DFT results

compound & space group & system & functional & remark & result & measured \\
\hline
In1 O1 Sr3 & No. 12 & - & r2SCAN+rVV10 & - & product of resistivity and electron mean free path along the least favourable axis 70.4 ×10⁻¹⁶ Ω m² & - \\
CuMn3Fe8O16 & R3m & - & r2SCAN+U & - & DOS(E$_F$) 0.13 per eV per atom & - \\
Cr3 Ti1 & No. 71 & - & r2SCAN & without LO-TO splitting & highest phonon wavenumber at q = 0 (without LO–TO splitting) 355 1/cm & - \\
Au2 Sc5 & No. 72 & - & r2SCAN & - & electronic density of states N(E$_F$) with SO coupling 0.47 per eV per atom & - \\
Cr1 Fe4 Na2 O16 V5 & No. 20 & - & r2SCAN+U & - & formation enthalpy -2.17 eV/atom & - \\
WTlOBr4 & C2/m & +1.6% biaxial strain in the (100) plane & HSE06 & - & calculated bandgap 0.00 eV & - \\
Cd6 S5 Se1 & No. 21 & P$_{S}$ (site 2 of 3), site fraction 1/10 & r2SCAN & - & a-axis length 5.881 Å; b 18.04 Å; c lattice constant 5.867 Å; average distance from the dopant site to its 4 nearest neighbors 2.518 Å; volume change per atom 0.004 % & - \\
3R-NbS2 & R3m & - & rev-vdW-DF2 & - & density ρ 4.51 g/cm3; decomposition energy (negative if stable) 10 meV per atom; D(E$_F$) 0.94 per eV per atom & density = 4.4 g/cm³ (rhombohedral, 298 K) \\
SrRhPdSn2 & P4/nmm & - & r2SCAN & - & width of the energy range where the principal components of Re ε differ in sign 0.00 eV; average interband contribution to Im(ε) in the 800–2500 nm range 38 & - \\
GdVO$_4$(100)/RbNdO$_2$(0001) heterojunction & - & - & r2SCAN+rVV10 with HSE06 band edges & 4f levels left out & valence band offset (GdVO$_4$ relative to RbNdO$_2$) -3.32 eV; conduction band offset (GdVO$_4$ relative to RbNdO$_2$) -3.65 eV & - \\
scheelite-type KTcO4 & I41/a & interstitial H & r2SCAN with HSE06 band edges & - & zero-phonon line (ZPL) for hole capture at q = 0 3.25 eV; lattice relaxation energy for hole capture by the 0 charge state 0.92 eV; mean phonon energy E$_{ph}$ for capture of a hole by the 0 charge state 70 meV; lower bound on the Huang–Rhys factor S for hole capture in charge state 0 13.1; emission peak energy for radiative hole capture in charge state 0 2.33 eV & - \\
ordered W$_{2.5}$Mo$_{0.5}$Si & No. 115 & - & PET-MAD-S 1.6 (machine-learned potential) & - & c$_{44}$ 129.3 GPa; Hill-averaged Poisson ratio 0.244; isotropic aggregate V$_P$ 5.463 km/s; isotropic aggregate V$_S$ 3.179 km/s; Debye temperature derived from elastic moduli 427.8 K & - \\
Ba1 Cu1 O6 Te1 & No. 149 & - & r2SCAN & - & m$_e$* (∥ ab) 4.1 m₀; electron effective mass along c 24 m₀ & - \\
YAuSnTe3 & Cmcm & - & r2SCAN+rVV10 & - & closest Au–Te contact distance 2.77 Å; closest Y–Te contact distance 3.10 Å; closest Sn–Te contact distance 3.21 Å & - \\
wurtzite InP & P63mc & Mg on In's site & HSE06 & - & E(-1/0) - E$_{VBM}$ 0.06 eV; E$_{CBM}$ - E(-1/0) 1.42 eV & InP (F-43m): defect level above the valence band = 41 meV (for Mg, acceptor), defect level above the valence band = 41 meV (for Mg, shallow acceptor) \\
Ba2InNbO6 & Fm-3m & - & r2SCAN & - & frequency of the strongest IR mode 560 1/cm; I$_{IR}$ of the strongest band 4287 km/mol; sum of infrared (IR) band intensities 11663 km/mol; maximum polar-mode LO frequency ω$_{LO}$ 712 1/cm & - \\